First-principles data

Crystal, Symmetry, Case, experiment, Theory, Remark, Result
NaCaSeCl, "R3m, no. 160", -, -, PBEsol, without LO-TO splitting, ω_max(Γ) 237 1/cm
HfCoAs, F-43m, -, -, r2SCAN, -, average on-site force constant of Hf 235 N/m; average on-site force constant of Co 196 N/m; average on-site force constant of As 180 N/m
CsRbO2, "C222_1, no. 20", -, -, GAM, -, orientationally averaged effective hole mass (harmonic average) 5.335 mₑ
AgMg(110)–Hf-ended orthorhombic perovskite-type SrHfO3(101) interface, -, -, -, r2SCAN+rVV10 with HSE06 band edges, -, barrier height Φ_Bn 2.01 eV
strontianite (SrCO3), -, -, -, vdW-DF3-opt2, -, elastic modulus C33 107 GPa; elastic modulus C44 38.1 GPa; elastic modulus C66 27.4 GPa
TlBiS2, "R-3m, no. 166", -, -, r2SCAN+rVV10 and r2SCAN, -, average longitudinal optical (LO) phonon energy 27 meV
Ca3Mg2Fe(CO3)6, "P-1, no. 2", -, -, Boltzmann equation in r2SCAN+U, without scattering by spins, ratio of maximum to minimum directional lattice thermal conductivity at room temperature from the Boltzmann transport equation with r2SCAN+U 1.29; r2SCAN+U BTE phonon thermal conductivity κ_ph in the direction of poorest heat conduction at room temperature 3.91 W/(m K); r2SCAN+U direction-averaged lattice thermal conductivity κ_L at room temperature 4.58 W/(m K)
CoNi6Cu5, "Immm, no. 71", -, -, PET-OMat-S (machine-learned potential), without LO-TO splitting, ω_max(Γ) 280 1/cm
Y4BiSb2Se, "P2/m, no. 10", -, -, r2SCAN+rVV10, "metallic, and in good metals electrons carry most of the heat", bulk modulus divided by modulus of rigidity 1.60; longitudinal sound velocity v_L 4.39 km/s; shear wave velocity 2.56 km/s; Debye-averaged speed of sound 2.84 km/s; Debye temperature 277 K; minimum phonon thermal conductivity 0.57 W/(m K)
PdAgAu6, "P4/mmm, no. 123", -, -, r2SCAN, -, density of states at the Fermi level 0.27 per eV per atom
CuV5O12, "C2, no. 5", -, -, r2SCAN+U, -, electron effective mass 2.60 mₑ
CaMnAsH, "P4/nmm, no. 129", -, -, SevenNet-l3i5 (machine-learned potential), without LO-TO splitting, ω_max(Γ) 932 1/cm
Sc4Pd2Al, "R-3m, no. 166", -, -, r2SCAN, -, K_0 87 GPa
BaW0.1Mo0.9O4, "I4_1/a, no. 88", random solid solution, -, r2SCAN, -, average volume per atom 16.8 Å³/atom
VCoNiZn, "F-43m, no. 216", -, -, r2SCAN, -, net spin moment 0.50 Bohr magnetons per atom
Li3Mn2CrO6, C2/m, -, -, r2SCAN+U, -, formation enthalpy -2.21 eV per atom
AgMgAsO4, I-4, -, -, r2SCAN, -, conduction-band Fröhlich electron–phonon coupling constant 2.39; binding energy of the electron polaron 107 meV; e⁻ polaron eff. mass 0.69 mₑ; valence-band Fröhlich constant 11.1; average longitudinal optical (LO) phonon energy 43 meV
Ba2BeN2, "I4/mmm, no. 139", uniaxial [100] strain of +1.5%, -, DD-RSH-CAM+SOC, -, calculated E_g^dir 2.090 eV
ZnSe, R3m, -, -, r2SCAN, -, occupation n_3d per Zn atom 10; mean energy of the filled zinc 3d states measured from the valence band edge -6.41 eV; occupation n_4p per Se atom 5.2; mean energy of the filled selenium 4p states measured from the valence band edge -2.49 eV
RbTiTe2, "C2/m, no. 12", -, -, r2SCAN, the magnetic order is undecided, net spin moment 0.00 Bohr magnetons per atom
"P42/mnm MoO2(100) on Fm-3m Ca(100), fit 2", -, -, -, r2SCAN+rVV10, -, work per unit area to separate the interface into two free surfaces 2.36 J/m2; closest atomic contact across the interface 2.19 Å; contact potential difference Φ(film) − Φ(substrate) 3.42 eV
τ-Ta2Co21B6, -, "double counting: fixed, bands: r2scan, kelvin: 600", -, r2SCAN+DMFT at 600 K with a fixed double counting, -, relative change in ρ at one-tenth of the assumed scattering rate 36 %; electronic contribution to the thermal conductivity of the paramagnetic phase at 600 K (DMFT) 16.3 W/(m K)
FrK2Au3Bi2, "R-3m, no. 166", -, -, HSE06, -, lattice parameter a 6.535 Å; c lattice constant 22.52 Å; mass per unit volume 7.835 g/cm^3; mean nearest-neighbour (NN) spacing 3.123 Å; mean separation ⟨d⟩ between gold and its 2 closest neighbors 2.754 Å
NiCuIn, "Imma, no. 74", at 4.5 GPa, -, PET-OMat-S (machine-learned potential), -, average volume per atom 14.1 Å³/atom
C15H6BrF4N, "P-1, no. 2", -, -, r2SCAN+rVV10, -, average Bader volume per C atom 9.7 Å³; average Bader volume per H atom 6.4 Å³; average Bader volume per N atom 23.4 Å³; average Bader volume per Br atom 35.0 Å³; average Bader volume per F atom 14.2 Å³
Fd-3m Ge(100)/F-43m ZnTe(100) heterostructure, -, -, "the interface of Ge with ZnTe: valence band offset 0.95 eV (Ge's edge is the higher), conduction band offset 0.64 eV (ZnTe's edge is the higher, amorphous Ge on cleaved ZnTe, photoemission)", r2SCAN+rVV10 with HSE06 band edges, -, VBO (film − the substrate) 1.15 eV; CBO (film − the substrate) -0.21 eV
"P-31c Ti3O(0001)/P-3m1 Mg3Sb2(10-11), fit 2", -, -, -, r2SCAN+rVV10 with HSE06 band edges, this method failed a lab check: a barrier's change between two metals on one substrate, barrier height Φ_Bn -0.223 eV; barrier height Φ_Bp 0.741 eV
V8Ga2C3N3, "P-3m1, no. 164", -, -, r2SCAN, -, average Bader volume per V atom 8.5 Å³; average Bader volume per Ga atom 18.0 Å³; average Bader volume per C atom 10.4 Å³; average Bader volume per N atom 10.2 Å³
CrPt9Ag2, P4/mmm, no spin, -, HSE06, -, calculated band gap 0.00 eV
SiC2N4, "Pn-3m, no. 224", -, -, PBEsol, -, lowest optical phonon frequency at Γ (imaginary shown as negative) -31.77 1/cm; average high-frequency dielectric constant 2.611; long-wavelength refractive index n_∞ averaged over polarisation directions 1.616; birefringence (n_e − n_o) 0.000
In12GaBi3, "P4/mmm, no. 123", -, -, r2SCAN, elastically unstable, single-crystal elastic constant C11 38.4 GPa; single-crystal elastic constant C12 43.6 GPa; single-crystal elastic constant C13 37.3 GPa; single-crystal elastic constant C33 44.6 GPa; single-crystal elastic constant C44 4.6 GPa; single-crystal elastic constant C66 4.1 GPa
Fe4Co, C2/m, -, -, r2SCAN, -, small-sphere absorption in water over the 400–700 nm range 15 μm²/μm³; small-sphere absorption in water over the 700–1350 nm range 5.4 μm²/μm³